DFT results

According to DFT (PBEsol), Co4Ag (space group Immm) has a unit cell volume of 117.7 Å³, a number of atoms in the cell of 10 and a volume per atom of 11.77 Å³.

According to HSE06 hybrid DFT, ZnCuP (space group P-62m) has a volume of the unit cell of 128.1 Å³ and a number of formula units Z of 3.

At the HSE06 hybrid DFT level, SnTiZn2Na4S2Se6 (space group Cm) shows a unit cell volume of 800.6 Å³ and a number of formula units Z of 2.

According to r2SCAN+rVV10, CaSr5As4 (space group Fdd2) has a unit cell volume of 4981 Å³, a number of formula units Z of 16 and a volume per atom of 31.13 Å³.

According to r2SCAN+D3(BJ)-ATM+SOC, In2GeTe (space group I-42d) has a unit-cell volume (Z = 4) of 517.2 Å³ and a volume per atom of 32.32 Å³.

At the PET-OMAD-S (machine-learned potential) level, NaTi2CP (space group P4mm) shows a unit-cell volume (Z = 1) of 93.85 Å³.

According to MACE-MPA-0 (machine-learned potential), AgLa2Si (space group Fm-3m) has a unit-cell volume of 421.1 Å³ and a number of formula units Z of 4.

According to DFT-LDA, BiZnS (space group Pnma) has a unit cell volume of 308.5 Å³, a number of formula units Z of 4 and a volume per atom of 25.71 Å³.

At the r2SCAN+rVV10 level, ZrCs2Cl6 (space group Fm-3m) shows a volume of the unit cell of 1097 Å³ and a number of formula units Z of 4.

According to r2SCAN meta-GGA, GaCo2Nb2 (space group P4/mbm) has a volume of the unit cell (Z = 2) of 144.1 Å³.

According to r2SCAN meta-GGA, triclinic CaGe2O5 has a unit cell volume (16 atoms) of 178.2 Å³.

At the r2SCANh level, PdSb32O47 (space group P1) shows a cell volume (Z = 1) of 1382 Å³ and a volume per atom of 17.27 Å³.

At the r2SCANh level, Cs2Ba3P4O14 (space group P2_12_12_1) shows a volume of the unit cell (Z = 4) of 1627 Å³ and a volume per atom of 17.69 Å³.

According to DFT (PBEsol), SnSiO4 (space group C222_1) has a cell volume of 389.9 Å³ and a number of formula units Z of 4.

At the rev-vdW-DF2 level, CaC2 (space group P42/mnm) shows a unit cell volume (6 atoms) of 102.2 Å³.

According to r2SCAN meta-GGA, Cd3SSeTe (space group Cc) has a unit cell volume (24 atoms) of 709.3 Å³ and a volume per atom of 29.56 Å³.

At the r2SCAN+rVV10 level, Al2NbC3 (space group R-3m) shows a unit cell volume (hexagonal axes, Z = 6) of 407.2 Å³ and a volume per atom of 11.31 Å³.

At the DFT (PBE) level, Co10As4P (space group R-3m) shows a unit cell volume (hexagonal axes) of 571.0 Å³ and a number of formula units Z of 3.

At the r2SCAN meta-GGA level, Rh2Ru (space group I4/mmm) shows a volume of the unit cell (Z = 2) of 81.88 Å³ and a volume per atom of 13.65 Å³.

At the DFT (PBEsol) level, Ti3ZrN4 (space group C2/m) shows a cell volume of 159.6 Å³, a number of formula units Z of 2 and a volume per atom of 9.977 Å³.

According to rev-vdW-DF2, stannite SnCoCu2S4 has a unit cell volume of 309.0 Å³ and a number of formula units Z of 2.

According to r2SCAN meta-GGA, ZrLu2CaSeS5 (space group Cm) has a volume of the unit cell (20 atoms) of 506.8 Å³ and a volume per atom of 25.34 Å³.

At the mBEEF level, In2AgAsS2 (space group I-4m2) shows a volume of the conventional unit cell (12 atoms) of 315.6 Å³.

At the r2SCAN meta-GGA level, Au3Ti2 (space group Cmcm) shows a unit cell volume (20 atoms) of 337.2 Å³.